{"formula": "Cr₅Ta", "sg": "Cmmm", "xc": "PET-OMat-S (machine-learned potential)", "cell volume [Å³]": 152.6, "number of atoms in the cell": 12}
{"formula": "Zn₂Ir₂Ni₃", "sg": "C2/m", "xc": "DFT (r2SCAN)", "cell volume [Å³]": 173.9, "number of formula units Z": 2}
{"formula": "SnAgLiCl₄", "sg": "Imma", "xc": "r²SCAN+rVV10", "cell volume [Å³]": 690.2, "number of formula units Z": 4}
{"formula": "NiCo₂MnVTaSb₃", "sg": "Cm", "xc": "DFT (r2SCAN)", "cell volume (18 atoms) [Å³]": 306.4}
{"formula": "Cr₃P₄O₁₄", "sg": "P1̄", "xc": "r²SCAN+U", "cell volume (21 atoms) [Å³]": 244.4, "volume per atom [Å³]": 11.64}
{"formula": "ZnBe4(CN2)5", "sg": "P42/mmc", "xc": "r²SCANh", "cell volume (Z = 2) [Å³]": 600.8}
{"formula": "Cu₃Cs₃Sb₂", "sg": "R3̄m", "xc": "r²SCAN+rVV10", "cell volume (hexagonal axes) [Å³]": 809.8, "number of formula units Z": 3}
{"formula": "Ru3Rh2Co7", "sg": "P3m1", "xc": "DFT-PBEsol", "cell volume [Å³]": 142.2, "number of atoms in the cell": 12}
{"formula": "SnSi₂Ge₃", "sg": "P3m1", "xc": "DFT-PBE", "cell volume (6 atoms) [Å³]": 146.5}
{"formula": "natrotantite (Ta₄Na₂O₁₁)", "xc": "vdW-DF-cx", "cell volume (hexagonal axes, 102 atoms) [Å³]": 1228, "volume per atom [Å³]": 12.04}
{"formula": "Zn₄GeSiO₈", "sg": "I4̄", "xc": "DFT-PBE", "cell volume (28 atoms) [Å³]": 340.6, "volume per atom [Å³]": 12.16}
{"formula": "anti-CdCl2-type Cs₂O", "xc": "DFT-PBEsol", "cell volume (hexagonal axes) [Å³]": 304.3, "number of atoms in the cell": 9}